Calculations on Cd7Se6Te (space group R3m) with DFT-r2SCAN yield a unit cell volume (hexagonal axes, Z = 3) of 1248 Å³ and a volume per atom of 29.71 Å³. Calculations on cubic Laves phase ZrNi2 with DFT-PBEsol yield a unit cell volume (24 atoms) of 324.7 Å³. Calculations on Zr2PdAu (space group Fm-3m) with TM yield a unit cell volume of 303.8 Å³ and a number of atoms in the cell of 16. Calculations on hcp silver with PET-OMat-S (machine-learned potential) yield a unit cell volume (2 atoms) of 35.70 Å³. With revPBE, we obtain for BaDy2CuO5 (space group Pnma) a unit cell volume (Z = 4) of 517.0 Å³. With GFN1-xTB (tight binding), we obtain for magnesium gallate (space group R3m) a unit cell volume (hexagonal axes) of 454.4 Å³ and a number of atoms in the cell of 42. Calculations on CoPt2 (space group Immm) with DFT-r2SCAN yield a unit cell volume (Z = 2) of 84.52 Å³. Calculations on CsInBr2 (space group Cmcm) with r²SCAN+rVV10 yield a unit cell volume of 619.8 Å³ and a number of formula units Z of 4.